MgNiO₉Ti₃Zn (P3) by r²SCAN+U and HSE06 (remark: signs depend on the cell's orientation) → piezoelectric stress constant (e11) -0.13 C/m2, piezoelectric stress constant (e14) -0.02 C/m2, piezoelectric stress constant (e15) -0.10 C/m2, piezoelectric stress constant (e22) -0.01 C/m2, piezoelectric stress constant (e31) -0.13 C/m2, piezoelectric stress constant (e33) 0.04 C/m2
MgTiSiO5 (Cc) by r2SCAN meta-GGA (remark: signs depend on the cell's orientation) → piezoelectric stress constant (e11) -0.83 C/m2, piezoelectric stress constant (e12) -0.25 C/m2, piezoelectric stress constant (e13) 2.65 C/m2, piezoelectric stress constant (e15) -1.42 C/m2, piezoelectric stress constant (e24) -0.20 C/m2, piezoelectric stress constant (e26) -0.13 C/m2
BMgO₄Sc (Pmc2₁) by r2SCAN meta-GGA (remark: signs depend on the cell's orientation) → piezoelectric stress constant (e15) -0.18 C/m2, piezoelectric stress constant (e24) 0.36 C/m2, piezoelectric stress constant (e31) -0.19 C/m2, piezoelectric stress constant (e32) 0.31 C/m2, piezoelectric stress constant (e33) -0.20 C/m2
Al₁₄Mg₃O₂₄ (Cm) by r2SCAN meta-GGA (remark: signs depend on the cell's orientation) → piezoelectric stress constant (e31) 0.12 C/m2, piezoelectric stress constant (e32) -0.10 C/m2, piezoelectric stress constant (e33) 0.20 C/m2, piezoelectric stress constant (e35) 0.05 C/m2
AgP₂Se₆V (P1) by r²SCAN+rVV10 and HSE06 (remark: signs depend on the cell's orientation) → piezoelectric stress constant (e11) -0.06 C/m2, piezoelectric stress constant (e12) -0.05 C/m2, piezoelectric stress constant (e13) -0.01 C/m2, piezoelectric stress constant (e14) 0.01 C/m2, piezoelectric stress constant (e15) -0.02 C/m2, piezoelectric stress constant (e16) -0.13 C/m2
Cu₂S₂Se₂SiZn (C2) by r2SCAN meta-GGA (remark: signs depend on the cell's orientation) → piezoelectric stress constant (e14) 0.00 C/m2, piezoelectric stress constant (e16) 0.04 C/m2, piezoelectric stress constant (e21) 0.06 C/m2, piezoelectric stress constant (e22) 0.02 C/m2, piezoelectric stress constant (e23) -0.03 C/m2, piezoelectric stress constant (e25) -0.02 C/m2
Au₂SSe (Cm) by r²SCAN+rVV10 and r²SCAN (remark: signs depend on the cell's orientation) → piezoelectric stress constant (e11) -0.16 C/m2, piezoelectric stress constant (e12) -0.05 C/m2, piezoelectric stress constant (e13) -0.14 C/m2, piezoelectric stress constant (e15) -0.04 C/m2, piezoelectric stress constant (e24) -0.13 C/m2, piezoelectric stress constant (e26) -0.13 C/m2
CrPTe (P2₁3) by r²SCAN and PBEsol+U (remark: signs depend on the cell's orientation) → piezoelectric stress constant (e14) 0.03 C/m2
Ba₂H₃NO₆ (P-62m) by r2SCAN meta-GGA (remark: signs depend on the cell's orientation) → piezoelectric stress constant (e11) -0.20 C/m2
ZnInGaO4 (R3m) by r2SCAN meta-GGA (remark: signs depend on the cell's orientation) → piezoelectric stress constant (e15) 0.24 C/m2, piezoelectric stress constant (e22) 0.20 C/m2, piezoelectric stress constant (e31) 0.27 C/m2, piezoelectric stress constant (e33) -0.66 C/m2
HfZrO₄ (HZO) (P-4m2) by r2SCAN meta-GGA (remark: signs depend on the cell's orientation) → piezoelectric stress constant (e15) -2.05 C/m2, piezoelectric stress constant (e31) -0.24 C/m2
CaMgO₇Si₂Sr (P2₁) by r2SCAN meta-GGA (remark: signs depend on the cell's orientation) → piezoelectric stress constant (e14) -0.17 C/m2, piezoelectric stress constant (e16) -0.17 C/m2, piezoelectric stress constant (e21) -0.50 C/m2, piezoelectric stress constant (e22) -0.40 C/m2, piezoelectric stress constant (e23) -0.04 C/m2, piezoelectric stress constant (e25) 0.02 C/m2